According to DFT-r2SCAN, MgAg2P2S6 (space group C2/c, no. 15) has a theoretical gap slope with log volume of -0.91 eV and a theoretical least direct gap slope with log volume of -0.94 eV.